Computed values

1. La4Ce3YN8 (R-3m): DFT (r2SCAN) La RMS displacement per axis at 0 K 0.033 angstrom, Ce RMS displacement per axis at 0 K 0.032 angstrom, Y RMS displacement per axis at 0 K 0.036 angstrom, N RMS displacement per axis at 0 K 0.067 angstrom
2. Ti4WIr (P-3m1): DFT (r2SCAN) shear modulus 65.4 GPa, elastic modulus 175 GPa, transverse contraction ratio 0.34, mass per unit volume 9.99 g/cc, bulk modulus 179 GPa, universal anisotropy index A^U 0.15